We ran DFT (LDA) on As1 Cu3 Se4 (I-42m) and found that its conventional cell volume (16 atoms) is 331.5 Å³.
We ran MACE-MPA-0 (a learned potential that was trained on PBE), at its own relaxed structure and not DFT's on cerium monosilicide (CeSi) (Pnma) and found that its unit-cell volume (8 atoms) is 184.2 Å³.
When Lu5 Pt3 (P63/mcm) is calculated with DFT (r2SCAN), the volume of the unit cell (16 atoms) is 352.8 Å³.
When Co1 In4 (I4/mmm) is calculated with DFT (LDA), the unit-cell volume is 217.0 Å³ and the number of atoms in the cell is 10.
When Cu1 Ir2 Zr3 (Cmmm) is calculated with optB88-vdW, the cell volume V is 211.2 Å³, the number of formula units Z is 2 and the volume per atom is 17.60 Å³.
We ran DFT (r2SCAN) on Ir8 Pd1 (I4/mmm) and found that its volume of the unit cell is 258.5 Å³ and its number of formula units Z is 2.
We ran PET-OMat-S (machine-learned potential) on Al1 Ga1 Ni1 Sc4 Zn1 (R3m) and found that its volume of the conventional unit cell (hexagonal axes) is 440.8 Å³ and its number of formula units Z is 3.
We ran r²SCAN+SOC on Bi1 Mo1 N3 (Cmcm) and found that its conventional cell volume (20 atoms) is 293.5 Å³.
When PbCdSn2Se4 (Imma) is calculated with DFT (r2SCAN), the unit-cell volume (Z = 4) is 857.4 Å³.
We ran r²SCAN+rVV10 on PtHg (R-3m) and found that its unit cell volume (hexagonal axes, Z = 6) is 213.6 Å³.
When As1 Ca2 Cu2 Sb1 (Amm2) is calculated with hybrid DFT (HSE06), the conventional cell volume is 263.2 Å³ and the number of formula units Z is 2.
When C7H16N2O4 (P21) is calculated with r²SCAN+rVV10, the unit cell volume (Z = 2) is 470.4 Å³ and the volume per atom is 8.110 Å³.
We ran EAM (force field) on L12 CuPt3 (Pm-3m) and found that its volume of the conventional unit cell is 55.66 Å³ and its number of atoms in the cell is 4.
When Ir1 S1 Sn1 (P21/c) is calculated with DFT (r2SCAN), the unit cell volume is 226.4 Å³ and the number of atoms in the cell is 12.
We ran DFT (r2SCAN) on L12 Fe3Ga (Pm-3m) and found that its cell volume (Z = 1) is 48.25 Å³ and its volume per atom is 12.06 Å³.
We ran SevenNet-l3i5 (machine-learned potential) on Pb2ZrTiO6 (Amm2) and found that its cell volume is 289.8 Å³ and its number of atoms in the cell is 20.
We ran r²SCAN+rVV10 on Bi17 Ca1 Mg18 Na17 Rh1 (Pmm2) and found that its cell volume V (54 atoms) is 1521 Å³.
When ZnSiSb2 (I-42d) is calculated with PET-OMAD-S (machine-learned potential), the unit cell volume is 433.1 Å³ and the number of atoms in the cell is 16.
We ran PET-OMAD-S (machine-learned potential) on Ag4 S2 Si1 Sn1 Te4 (Cm) and found that its conventional cell volume (24 atoms) is 657.0 Å³.
When Al3 Be1 Zr2 (R-3m) is calculated with DFT (r2SCAN), the volume of the conventional unit cell (hexagonal axes, 18 atoms) is 298.4 Å³ and the volume per atom is 16.58 Å³.
When Rh7 Ti1 (Fm-3m) is calculated with DFT (r2SCAN), the volume of the unit cell is 442.2 Å³ and the number of atoms in the cell is 32.
When Au10 Ca1 Zn2 (Fmmm) is calculated with DFT (r2SCAN), the unit cell volume is 954.2 Å³, the number of formula units Z is 4 and the volume per atom is 18.35 Å³.
We ran DFT (r2SCAN) on Ag1 Sc1 Zr2 (Cm) and found that its conventional cell volume is 173.6 Å³, its number of atoms in the cell is 8 and its volume per atom is 21.70 Å³.
When C4 Nb1 Ti3 (Cmmm) is calculated with PET-OMat-S (machine-learned potential), the cell volume (16 atoms) is 168.3 Å³ and the volume per atom is 10.52 Å³.